DFT results

With r²SCAN+rVV10, we obtain for CsH2KSSe (P21/m) a volume of the conventional unit cell of 332.2 Å³ and a number of atoms in the cell of 12.
Calculations on EuGa2Mn6Sn4 (P6/mmm) with PBE+U yield a conventional cell volume of 227.0 Å³ and a number of atoms in the cell of 13.
With LDA, we obtain for Cu6Sn (R-3m) a volume of the unit cell (hexagonal axes, Z = 3) of 263.5 Å³.
Calculations on CdCu2S2Se2Si (Fmm2) with mBEEF yield a volume of the conventional unit cell (32 atoms) of 669.1 Å³.
With r2SCAN, we obtain for antiferrodistortive O3SrTi a cell volume V (20 atoms) of 238.3 Å³ and a volume per atom of 11.92 Å³.
With PBEsol, we obtain for As2BaCu2 (P4/nmm) a volume of the unit cell (Z = 2) of 191.4 Å³.
Calculations on AgAl2CuTe4 (I-4) with mBEEF yield a volume of the unit cell (16 atoms) of 459.2 Å³.
With PBEsol, we obtain for BeO (P42/mnm) a cell volume of 57.25 Å³, a number of formula units Z of 4 and a volume per atom of 7.156 Å³.
With PET-OMat-S (machine-learned potential), we obtain for SmTiGe (I4/mmm) a unit cell volume of 264.6 Å³ and a number of atoms in the cell of 12.
With PBEsol, we obtain for Ag2AsBiCu4Se8 (Amm2) a conventional cell volume (Z = 2) of 745.9 Å³.
With PBEsol, we obtain for CdIn4O8Zn (F-43m) a unit cell volume of 758.5 Å³ and a number of atoms in the cell of 56.
Calculations on AlAs3GaIn4N3 (Cm) with r2SCAN yield a volume of the unit cell of 469.2 Å³ and a number of atoms in the cell of 24.
Calculations on SrLaTiN3 (C2/c) with r2SCAN yield a volume of the conventional unit cell (Z = 8) of 785.8 Å³.
With r²SCAN+rVV10, we obtain for AuBi4Pt3Sr2 (P-4m2) a unit-cell volume (10 atoms) of 258.0 Å³ and a volume per atom of 25.80 Å³.
With r2SCAN, we obtain for cadmoselite (CdSe) a volume of the unit cell (4 atoms) of 115.7 Å³.
Calculations on Mo13V3 (Amm2) with PBEsol yield a unit cell volume of 475.9 Å³ and a number of atoms in the cell of 32.
Calculations on MnNaO4Ta (P4122) with PBE+U yield a unit cell volume (Z = 4) of 366.0 Å³.
With r2SCAN, we obtain for In2OSc4 (I4/mmm) a volume of the unit cell of 286.4 Å³ and a number of atoms in the cell of 14.
Calculations on CuGe2HfPd (I-4m2) with r²SCAN+SOC yield a unit cell volume (Z = 2) of 159.2 Å³ and a volume per atom of 15.92 Å³.
Calculations on Ca2Y4Ag3 (Amm2) with PBEsol yield a unit cell volume (Z = 2) of 482.9 Å³.
With PET-OMat-S (machine-learned potential), we obtain for MgPt2Ti2 (Immm) a unit cell volume of 170.4 Å³ and a number of formula units Z of 2.
Calculations on Ge9Pb (I-4m2) with MACE-MPA-0 (machine-learned potential) yield a volume of the unit cell of 499.4 Å³ and a number of atoms in the cell of 20.
With r2SCAN, we obtain for Ga3Pt4Y2 (Cmce) a volume of the conventional unit cell (Z = 4) of 640.8 Å³.
Calculations on Al8In23LuP32 (P-42m) with r²SCANh yield a unit cell volume of 1553 Å³ and a number of formula units Z of 1.